First-principles data

According to r2SCAN+rVV10, amorphous Nb47Bi24La15Zn14 oxide (remark: a learned potential made the glass) has a material density of 6.13 g cm⁻³.
At the r2SCAN meta-GGA level, Li7O3 in P4/nmm shows a D_calc of 1.75 g cm⁻³, a formation energy with respect to competing phases of 21 meV atom⁻¹, an atomisation energy per atom of 3.72 eV per atom and an electronic density of states at the Fermi level N(EF) of 0.05 per eV per atom.
At the r2SCAN+rVV10 level, LaBiO2 in P63/mmc (no spin) shows a D_calc of 7.54 g cm⁻³, an atomisation energy per atom of 5.60 eV per atom and an electronic density of states at the Fermi level N(EF) of 0.142 per eV per atom.
At the r2SCAN meta-GGA level, Y2MgGa2 in P4/mbm shows a D_calc of 4.86 g cm⁻³, a formation energy with respect to competing phases of 18 meV atom⁻¹, an atomisation energy per atom of 3.76 eV per atom and an electronic density of states at the Fermi level N(EF) of 0.58 per eV per atom.
According to B3LYP, Ba7TiW8O32 in P1 has a D_calc of 6.03 g cm⁻³ and a formation energy with respect to competing phases of 55 meV atom⁻¹.
At the r2SCAN meta-GGA level, Co15AuGa16 in Fm-3m shows a D_calc of 9.49 g cm⁻³, a formation energy with respect to competing phases of 31 meV atom⁻¹, an atomisation energy per atom of 3.90 eV per atom and an electronic density of states at the Fermi level N(EF) of 0.23 per eV per atom.
At the r2SCAN meta-GGA level, Y3Ni3InSb2 in Imm2 shows a D_calc of 6.86 g cm⁻³, a formation energy with respect to competing phases of 84 meV atom⁻¹, an atomisation energy per atom of 4.52 eV per atom and an electronic density of states at the Fermi level N(EF) of 0.88 per eV per atom.
According to r2SCAN meta-GGA, amorphous Co62Fe19B14Si5 (remark: a learned potential made the glass) has a material density of 8.04 g cm⁻³.
At the r2SCAN meta-GGA level, Co4Ni5Zn in Cmmm shows a D_calc of 9.13 g cm⁻³, an atomisation energy per atom of 4.41 eV per atom and an electronic density of states at the Fermi level N(EF) of 0.648 per eV per atom.
According to r2SCAN meta-GGA, In3GaAs4 in Amm2 has a D_calc of 5.201 g cm⁻³, a nearest-neighbor distance averaged over all atoms of 2.556 Å, an a-axis lattice constant of 4.245 Å, a cell parameter along the b axis of 10.48 Å, a lattice parameter c of 10.25 Å and a mean nearest-neighbour (NN) distance of indium for a coordination number of 4 of 2.637 Å.
At the r2SCAN meta-GGA level, ordered Cu2Sn0.5Ge0.5STe2 in Pmm2 (1 + 1 superlattice) shows a D_calc of 5.720 g cm⁻³, a nearest-neighbor distance averaged over all atoms of 2.406 Å, an a-axis lattice constant of 4.213 Å, a cell parameter along the b axis of 12.42 Å, a lattice parameter c of 5.661 Å and a mean nearest-neighbour (NN) distance of germanium for a coordination number of 4 of 2.535 Å.
According to r2SCAN+rVV10, a-La16.5Al14.2Hf7.7O61.5 (remark: a learned potential made the glass) has a material density of 5.91 g cm⁻³.
At the r2SCAN meta-GGA level, Sc11Cu4Al9 in Cmmm shows a D_calc of 3.75 g cm⁻³, a formation energy with respect to competing phases of 2 meV atom⁻¹, an atomisation energy per atom of 4.30 eV per atom and an electronic density of states at the Fermi level N(EF) of 0.58 per eV per atom.
At the r2SCAN meta-GGA level, WGe2 in I4/mmm shows a D_calc of 12.10 g cm⁻³, a formation energy with respect to competing phases of 129 meV atom⁻¹, an atomisation energy per atom of 5.11 eV per atom and an electronic density of states at the Fermi level N(EF) of 0.20 per eV per atom. As measured, it has a density of 12.1 g/cm³ (MoSi2 type, X-ray density, Ge-rich limit of homogeneity range, X-ray powder diffraction).
At the GGA-PBEsol level, GdAgAl4Ge2 in R-3m shows a D_calc of 5.461 g cm⁻³, a nearest-neighbor distance averaged over all atoms of 2.617 Å, an a-axis lattice constant of 4.206 Å, a lattice parameter c of 30.86 Å and a mean distance d_avg of the 8 nearest atoms from the Ag site of 2.572 Å.
At the r2SCAN meta-GGA level, Y5ScRh3Pd3 in Imm2 shows a D_calc of 7.700 g cm⁻³, a nearest-neighbor distance averaged over all atoms of 2.908 Å, an a-axis lattice constant of 4.836 Å, a cell parameter along the b axis of 14.53 Å, a lattice parameter c of 6.856 Å and a mean nearest-neighbour (NN) distance of scandium for a coordination number of 8 of 2.898 Å.